Calculated properties

formula, symmetry, functional, remark, unit cell volume (hexagonal axes) [Å³], number of atoms in the cell, volume per atom [Å³]
Ca3V2O6, R-3c, PBEsol, doubtful, 752.4, 66, 11.40